Calculated properties

At the r²SCAN+U level, Cu3Cr2O8 in P-1 shows a unit cell volume (Z = 1) of 152.6 Å³. At the PET-OMat-S (machine-learned potential) level, CsPbCl3 in R3m shows a unit cell volume (hexagonal axes) of 565.7 Å³ and a number of formula units Z of 3. At the PBEsol level, TaNbN2 in P-6 shows a unit cell volume of 134.9 Å³ and a number of formula units Z of 3. According to r2SCAN, Mo3Ni in Pm-3m has a unit cell volume of 57.28 Å³, a number of formula units Z of 1 and a volume per atom of 14.32 Å³. At the r2SCAN level, CoMnN2 in R3m shows a unit cell volume (hexagonal axes) of 123.0 Å³, a number of formula units Z of 3 and a volume per atom of 10.25 Å³. According to r2SCAN, SrCoN in Cmcm has a unit cell volume (Z = 4) of 224.6 Å³ and a volume per atom of 18.72 Å³. At the r²SCAN+rVV10 level, CsCeScS5 in Cmcm shows a unit cell volume (Z = 4) of 826.2 Å³ and a volume per atom of 25.82 Å³. At the PBE level, Cs3Bi2Br9 perovskite shows a unit cell volume of 589.9 Å³ and a number of formula units Z of 1. At the r2SCAN level, CaPtAl6 in P4/mmm shows a unit cell volume (Z = 1) of 154.7 Å³. According to r²SCAN-L, cubic perovskite BaMoO3 in Pm-3m has a unit cell volume of 66.39 Å³ and a number of atoms in the cell of 5. At the PET-MAD-S 1.6 (machine-learned potential) level, HgS in P3m1 shows a unit cell volume (40 atoms) of 1046 Å³. At the WC level, Zn3PI3 in Pm shows a unit cell volume (7 atoms) of 207.5 Å³ and a volume per atom of 29.64 Å³.